Computed values

We ran PBEsol on Hf2Zr4Sn2Ge in #38 and found that its unit cell volume is 380.7 Å³, its number of atoms in the cell is 18 and its volume per atom is 21.15 Å³.
We ran WC on LiCuAl2Se4 in #121 and found that its unit cell volume (Z = 2) is 351.6 Å³ and its volume per atom is 21.98 Å³.
When Au4Pb2P3Sb in #8 is calculated with PBEsol, the unit cell volume is 455.4 Å³, the number of atoms in the cell is 20 and the volume per atom is 22.77 Å³.
When Ta5MoCo4 in #123 is calculated with MACE-MPA-0 (machine-learned potential), the unit cell volume is 147.6 Å³ and the number of atoms in the cell is 10.
We ran PBE on Ta2Re in #139 and found that its unit cell volume (Z = 2) is 101.9 Å³.
We ran LDA on ilmenite-type ZnGeO3 and found that its unit cell volume (hexagonal axes) is 287.7 Å³ and its number of atoms in the cell is 30.
We ran r2SCAN+U on Cu3Mn2O8 in #2 and found that its unit cell volume (13 atoms) is 150.7 Å³.
We ran PBE+U on AgMnSi2O6 in C2/c and found that its unit cell volume is 468.4 Å³ and its number of atoms in the cell is 40.
When W7Mo in #115 is calculated with PBEsol, the unit cell volume is 127.1 Å³, the number of formula units Z is 1 and the volume per atom is 15.89 Å³.
When W2IrCuAl2 in #22 is calculated with SCAN+rVV10, the unit cell volume is 348.8 Å³ and the number of atoms in the cell is 24.
We ran r²SCAN on EuSi2F in #166 and found that its unit cell volume (hexagonal axes) is 470.2 Å³, its number of formula units Z is 6 and its volume per atom is 19.59 Å³.
When IrPtB in Pnma is calculated with r2SCAN+rVV10, the unit cell volume (12 atoms) is 145.6 Å³.
When Sc4AsS3 in I4/mmm is calculated with HSE12, the unit cell volume (Z = 2) is 290.3 Å³ and the volume per atom is 18.14 Å³.
We ran PBEsol on Ga6AlP3Bi4 in R3m and found that its unit cell volume (hexagonal axes) is 1112 Å³ and its number of atoms in the cell is 42.
We ran r2SCAN+rVV10 on CdSe in P3121 and found that its unit cell volume (Z = 3) is 144.9 Å³.
When Sr3Cu2Sc2O5S2 in #139 is calculated with HSE06, the unit cell volume is 430.6 Å³ and the number of formula units Z is 2.
When TaTiCo6 in #65 is calculated with PET-OMat-S (machine-learned potential), the unit cell volume (16 atoms) is 191.1 Å³.
When ZrVSi2 in #65 is calculated with PBE, the unit cell volume (8 atoms) is 123.7 Å³.
We ran HSE06 on MgCdO2 in #59 and found that its unit cell volume is 89.92 Å³ and its number of atoms in the cell is 8.
When ZrPtIn in #189 is calculated with HSEsol, the unit cell volume (Z = 3) is 170.8 Å³ and the volume per atom is 18.97 Å³.
We ran r2SCAN+rVV10 on GaAl2BC3 in P63mc and found that its unit cell volume is 160.7 Å³ and its number of atoms in the cell is 14.
When LiC in #71 is calculated with PBE, the unit cell volume (8 atoms) is 95.43 Å³ and the volume per atom is 11.93 Å³.
We ran r²SCAN on Ta8Cd2C4AsP in #44 and found that its unit cell volume (32 atoms) is 473.1 Å³ and its volume per atom is 14.78 Å³.
We ran PBEsol on BaAgI3 in #12 and found that its unit cell volume is 780.6 Å³, its number of formula units Z is 4 and its volume per atom is 39.03 Å³.